DFT results

Within r2SCAN, AuVS2 (No. 194) is found to have a total magnetic moment of 0.00 μB/formula unit. Within PBE, KMnGa2As (No. 129) is found to have a total magnetic moment of 0.00 μB/formula unit. Within r2SCAN+rVV10, CaFeC (No. 129) is found to have a total magnetic moment of 0.00 μB/formula unit. β-manganese sulfide was studied in LDA, where its total magnetic moment equals 0.2 μB/formula unit. Co2NiAl (R3m) was studied in PBEsol (remark: another spin order may be lower), where its total magnetic moment equals 2.96 μB/formula unit. Within PBE+U, GdMnSi2 (No. 141) (remark: another spin order may be lower) is found to have a total magnetic moment of 5.06 μB/formula unit. Within r2SCAN, YScMn2Si2C (No. 8) is found to have a total magnetic moment of 0.1 μB/formula unit. Hf8N5 (No. 115) was studied in r2SCAN, where its total magnetic moment equals 0.00 μB/formula unit. Within r2SCAN+rVV10, Rh2Co3Ni (C2/m) (remark: another spin order may be lower) is found to have a total magnetic moment of 8.30 μB/formula unit. GaNb3O9 (No. 15) was studied in r2SCAN, where its total magnetic moment equals 0.00 μB/formula unit. TlSe-type thallium indium diselenide was studied in HSE06, where its total magnetic moment equals 0.00 μB/formula unit. Within PBEsol, TaMoC2 (P63/mmc) is found to have a total magnetic moment of 0.00 μB/formula unit.